Formula & Symmetry & Functional & Result \\
\hline
ThCr2Si2-type LaCo$_{2}$P$_{2}$ & I4/mmm, No. 139 & r2SCAN & average vibrational frequency of the lanthanum atoms 105 cm^-1; average vibrational frequency of the cobalt atoms 214 cm^-1; average vibrational frequency of the phosphorus atoms 310 cm^-1 \\
Hf(SeO$_{3}$)$_{2}$ & P2$_{1}$/c, No. 14 & r2SCAN & average vibrational frequency of the hafnium atoms 152 cm^-1; average vibrational frequency of the selenium atoms 262 cm^-1; average vibrational frequency of the oxygen atoms 429 cm^-1 \\